Calculated properties

HISS predicts that the (0001) surface of Zr3NO (R-3) (20.8 Å film) (remark: doubtful: it includes the strain energy of another functional's geometry) has a surface energy of 1.9 J/m².
BEEF-vdW predicts that HfAg$_2$MgSe$_4$ (I-4, #82) has an elastic constant C13 of 36.23 GPa, an elastic constant C33 of 49.93 GPa, an elastic constant C44 of 13.01 GPa, a Poisson's ratio (Hill average) of 0.384, a longitudinal speed of sound in a polycrystal of 3.188 km/s and a transverse speed of sound in a polycrystal of 1.385 km/s.
r²SCAN predicts that WCrNi14 (P4/mmm) has a magnetisation of 0.18 T and a spin polarisation at Fermi level of -83 %.
r²SCAN gives Zn$_2$Ba (C2/c, #15) a resistivity rise at 300 K of 0.34 % per K, a resistivity at 77 K of 17 μΩ cm, a resistivity of 8nm wire along best of three axes at 300 K of 95 μΩ cm, a current weighted mean free path at 300 K of 3.2 nm, a Drude lifetime at 300 K of 5.0 fs and an electronic thermal conductivity by Wiedemann Franz at 300 K of 9.5 W/(m K).
r²SCAN gives Eu3TcO6 (R-3) an electrons per atom (filled shells, O 2p) of 4.8 and a band centre from the Fermi level (filled shells, O 2p) of -3.98 eV.
PET-MAD-S 1.6+D3(BJ) (machine-learned potential) gives the (110) facet of strontium boride (Pm-3m, #221) (11.8 Å film) a surface energy of 3.5 J/m².
r²SCAN+rVV10 gives Fd-3m Lu2Sn2O7(110) on I4/mmm CsAuCl3(112) a work of separation of 0.342 J/m², a shortest distance across of 2.49 Å and an interface dipole of -0.0833 eV.
PET-OMat-S (machine-learned potential) gives CdLiCsSe$_2$ (I-4m2, #119) an elastic constant C44 of 8.73 GPa, a Poisson's ratio (Hill average) of 0.263, a longitudinal speed of sound in a polycrystal of 2.804 km/s, a transverse speed of sound in a polycrystal of 1.590 km/s and an elastic Debye temperature of 170.1 K.
r²SCAN predicts that the (001) facet of AlZn$_3$Sr$_4$ (Pmm2, #25) has a surface energy of 0.4 J/m².
r²SCAN predicts that HfTa2N4 (Cmcm) has a density of 12.76 g/cm³, an energy above competing phases of 59 meV/atom, a cohesive energy of 7.36 eV/atom and a states at Fermi level of 0.36 per eV per atom.
HSE06 predicts that conduction-band electrons in samarium oxide bromide (P4/nmm, #129) has a Seebeck coefficient at 600 K (doping 1e+18 per cm³) of -561 μV/K, a Seebeck coefficient at 600 K (doping 1e+19 per cm³) of -366 μV/K, a Seebeck coefficient at 600 K (doping 1e+20 per cm³) of -198 μV/K and a Seebeck coefficient at 600 K (doping 1e+21 per cm³) of -144 μV/K.
r²SCAN+rVV10 gives antimony-121 Mössbauer spectra of BiAlBa$_2$Sb (Pmmn, #59) an isomer shift against InSb (Sb) of 0.91 mm/s, a quadrupole coupling (Sb) of -7.13 mm/s, a field gradient Vzz (Sb) of 16.3 ×10²¹ V/m² and a field gradient's asymmetry (Sb) of 0.63.
r²SCAN gives Zr$_4$Hf$_2$C$_3$S$_3$ (C2/c, #15) a mean Bader basin volume (Hf) of 12.4 Å³, a mean Bader basin volume (Zr) of 12.7 Å³, a mean Bader basin volume (C) of 14.8 Å³ and a mean Bader basin volume (S) of 21.2 Å³.
r²SCAN predicts that V$_3$Si$_2$O$_8$ (Cmce, #64) has a formation energy of -2.8 eV per atom.
r²SCAN predicts that PbMgS2 (R-3m) has a volume of 22 Å³ per atom.
r²SCAN+rVV10 predicts that SnRbS$_4$ (P2$_1$/c, #14) has a bulk modulus of 22 GPa.
r²SCAN predicts that AuPdCa$_2$ (Fm-3m, #225) has a plasma frequency of 5.62 eV, a rms Fermi velocity of 7.15 ×10⁵ m/s and a resistivity times mean free path of 12.8 ×10⁻¹⁶ Ω m².
HSE06 gives Eu$_6$IO$_{12}$ (R-3, #148) a calculated gap of one spin of 3.89 eV.
HSE06 + SOC gives valence-band holes in C$_6$H$_6$AgClN$_4$O$_4$ (P-1, #2) a Seebeck coefficient at 300 K (doping 1e+18 per cm³) of 706 μV/K, a Seebeck coefficient at 300 K (doping 1e+19 per cm³) of 507 μV/K, a Seebeck coefficient at 300 K (doping 1e+20 per cm³) of 310 μV/K and a Seebeck coefficient at 300 K (doping 1e+21 per cm³) of 118 μV/K.
r²SCAN shifted to the HSE06 gap + SOC gives gamma-caesium lead triiodide a refractive index at long wavelengths of 2.38, an electronic permittivity of 5.65, a refractive index at 589 nm of 2.91, a birefringence at long wavelengths of 0.093, a birefringence at 589 nm of 0.159 and an onset of direct absorption at 1 per μm of 1.43 eV. When CsPbI3 (phase not stated) is measured, the refractive index is 2.46 (at 435 nm).
r²SCAN predicts that the (130) surface of Ta8MoGa2Sn (Cccm) has a surface energy of 2.3 J/m².
r²SCAN+rVV10 gives DySm$_2$Na$_3$Se$_6$ (C2/m, #12) an electron density of states mass of 1.3 m_e, an effective density of conduction states at 300 K of 3.5e+19 per cm³, a distance to the next conduction band of 0.42 eV, a hole mass of 0.91 m_e, a hole density of states mass of 1.7 m_e and an effective density of valence states at 300 K of 5.5e+19 per cm³.
r²SCAN with HSE06 band edges gives a nickel-on-strontium substitution in SrBa$_5$O$_6$ (C2/m, #12) (in the growth that favours it most) a formation energy with Fermi level at valence band top (charge 0) of 1.60 eV, a formation energy with Fermi level at valence band top (charge -1) of 4.02 eV and a formation energy with Fermi level at valence band top (charge -2) of 7.17 eV.
r²SCAN gives RuPdBaO$_6$ (P312, #149) a volume of 15 Å³ per atom.